Task: estimate the r²SCAN result for β-thorium silicate.
Answer: shear elastic modulus 72 GPa and Young modulus 187 GPa

Task: estimate the r²SCAN result for Al3GaB2N6 (#156) (under an applied pressure of 10 GPa).
Answer: theoretical minimum direct band gap 4.358 eV

Task: estimate the r²SCAN+U result for V6Fe4Mg3O24 (#2).
Answer: total magnetic moment per atom 0.00 μ_B/atom

Q: What does r²SCAN give for Zn3ZrHf2 (#123)?
A: The intraband plasma frequency is 2.15 eV, the Fermi-surface rms average of vF is 4.11 ×10⁵ m/s, the ρ0 × λ is 45.4 ×10⁻¹⁶ Ω m², the ωp,min is 2.02 eV, the maximum plasma frequency is 2.22 eV and the ρλ product along the best axis is 44.2 ×10⁻¹⁶ Ω m².